Calculated properties

Within r²SCAN, Ga4Pt3RuLa2 (space group P-4m2) is found to have a distance to the convex hull of 0.0 meV/atom, a cohesive energy of the solid of 5.23 eV/atom, a density of states at the Fermi level of 0.48 per eV per atom, a bare Sommerfeld coefficient of 11.2 mJ/(mol K²), a volumetric mass density of 10.7 g/cm3 and a spin-orbit-corrected formation energy per atom of -0.964 eV/atom.

Sn4Co (space group Ccce) (using the AuSn4 cell parameters) was studied in PBEsol+DMFT, where its Sommerfeld parameter γ equals 8.355 mJ/(mol K²).